Formula	Space group	Functional	Result
Mg₂Pd₂Si	#15	r²SCAN	cell volume V 334.0 Å³; number of atoms in the cell 20; volume per atom 16.70 Å³
BaCu2S2	P-3m1	mBEEF	cell volume V 101.5 Å³; number of atoms in the cell 5
Al₄Te₄BrClI₂	#1	r²SCAN+D3(BJ)-ATM	cell volume V 428.5 Å³; number of formula units Z 1; volume per atom 35.71 Å³
Ag₂CuAl₉	#164	WC	cell volume V 191.8 Å³; number of atoms in the cell 12